Calculated properties

We ran revPBE on B1 magnesium sulphide and found that its unit cell volume is 148.9 Å³ and its number of atoms in the cell is 8.
We ran hybrid DFT (HSE06) on LaYGeN2O2 (P3m1) and found that its unit cell volume (Z = 1) is 118.3 Å³ and its volume per atom is 16.90 Å³.